First-principles data

| formula | symmetry | functional | result |
|---|---|---|---|
| IrNb₂Se₆ | C2/m | r2SCAN+rVV10 | volume of the unit cell (Z = 2) 399.6 Å³ |
| SnPt₂Y₂ | P4/mbm | PBEsol | volume of the unit cell 213.5 Å³; number of formula units Z 2; volume per atom 21.35 Å³ |
| LaHO | Pnma | PBE | volume of the unit cell (Z = 4) 178.9 Å³ |
| Rb2Ni5Se5 | I4/m | PBEsol | volume of the unit cell 1005 Å³; number of atoms in the cell 48; volume per atom 20.94 Å³ |
| alpha-cristobalite SiO₂ | - | PET-OMat-S (machine-learned potential) | volume of the unit cell 183.3 Å³; number of atoms in the cell 12 |
| In₂H₂IBr₃ | P3m1 | r2SCAN+D3(BJ) | volume of the unit cell 176.5 Å³; number of formula units Z 1 |
| KAsF6 | R-3m | PET-MAD-S 1.6 (machine-learned potential) | volume of the unit cell (hexagonal axes) 334.5 Å³; number of formula units Z 3 |
| α-Na₂B₄O₇ | - | BLYP | volume of the unit cell 634.4 Å³; number of atoms in the cell 52 |
| Ga₂MnSrO₆ | P2₁/c | r2SCAN+U | volume of the unit cell (Z = 8) 880.8 Å³ |
| RbBr₂ | C2/m | r2SCAN+rVV10 | volume of the unit cell 420.4 Å³; number of atoms in the cell 12 |
| L12 ZnCu₃ | - | r2SCAN | volume of the unit cell (4 atoms) 47.60 Å³ |
| β-Lu₂Si₂O₇ | - | SevenNet-0 (machine-learned potential) | volume of the unit cell (Z = 2) 279.7 Å³ |
| Ca3Cu2O5 | Immm | PET-MAD-S 1.6 (machine-learned potential) | volume of the unit cell 241.6 Å³; number of atoms in the cell 20; volume per atom 12.08 Å³ |
| LiPt₃ | Pm3̄m | PBEsol | volume of the unit cell 56.04 Å³; number of formula units Z 1 |
| TaTi₂Ge₂ | P4/mbm | PET-OMat-S (machine-learned potential) | volume of the unit cell 162.8 Å³; number of atoms in the cell 10; volume per atom 16.28 Å³ |
| CMn₂ | P3̄m1 | PBEsol | volume of the unit cell 28.37 Å³; number of formula units Z 1; volume per atom 9.457 Å³ |